DFT results

Task: estimate the rVV10 result for 3R graphite (C).
Answer: softest optical mode frequency at q = 0 (negative if unstable) 860.2 cm⁻¹

Q: What does r2SCAN give for the 119Sn nuclear gamma resonance (NGR) spectrum of Pd4 Sn1 Ti1 (space group C2/m)?
A: The Sn Mössbauer isomer shift with respect to CaSnO3 or SnO2 is 1.50 mm/s, the Sn quadrupole splitting is 0.71 mm/s, the Vzz(Sn) is -8.21 ×10²¹ V/m² and the EFG asymmetry (Sn) is 0.54.

Q: What does r²SCAN+U shifted to the HSE06 gap give for V2O3 (space group P-1)?
A: The computed absorption onset energy minus bandgap is 0.06 eV, the direct-transition absorption onset at α = 10 × 10⁴ cm⁻¹ is 2.82 eV, the optical absorption coefficient for vertical transitions at a wavelength of 589 nm is 0.00 per μm and the theoretical maximum power conversion efficiency of a 0.5 μm thick solar cell from direct absorption is 8.9 %.

In experiments on MoO3 (α, orthorhombic), the band gap is 3.0 eV (bulk, approximate value).
Q: What does HSE06 give for MoO3 (space group P4/nmm)?
A: The computed band gap is 0.82 eV.

Task: estimate the LDA+SOC result for Ag1 Au1 Cs2 S2 (space group P-6m2).
Answer: bulk modulus B0 46 GPa

Experiment gives O4 V1 Zn2 (Fd-3m) a density of 5200 kg/m³.
Q: What does r²SCAN+U give for O4 V1 Zn2 (space group C2/m)?
A: The elastic shear modulus is 49.4 GPa, the Young modulus is 122 GPa, the Poisson's ratio (μ) is 0.24, the mass density is 5.58 g/cm3, the B is 32.5 GPa and the universal anisotropic index is 6.8.

Q: What does r2SCAN give for chalcopyrite BeSiN2 (space group I-42d)?
A: The magnetic moment per atom is 0.00 Bohr magnetons per atom.

Task: estimate the r2SCAN result for La2 Pd5 Zn3 (space group Ibam).
Answer: Vzz(La) -1.83 ×10²¹ V/m², EFG asymmetry (La) 0.29, magnitude of the La quadrupole coupling constant 9.14 MHz and highest NQR transition frequency for La 1.94 MHz